Calculated properties

Cs2CaMgI2Br4 [I4/mmm]
functional: MACE-MPA-0+D3(BJ) (machine-learned potential)
volume of the conventional unit cell: 734.0 Å³
number of atoms in the cell: 20
volume per atom: 36.70 Å³

In23C40F37 [P1, No. 1]
functional: r2SCAN+rVV10
volume of the conventional unit cell: 1450 Å³
number of formula units Z: 1

CoPd2F6 [P42/mnm, No. 136]
functional: r2SCAN+U
volume of the conventional unit cell (Z = 2): 238.5 Å³

SrCoMoN3 [Cc, No. 9]
functional: r2SCAN+rVV10
volume of the conventional unit cell: 353.3 Å³
number of atoms in the cell: 24